Computed values

formula	space group	theory	optical dielectric constant entering the Fröhlich polaron model
CdLi2S2	P-3m1, trigonal	perturbation theory for the dielectric response (r²SCAN)	5.10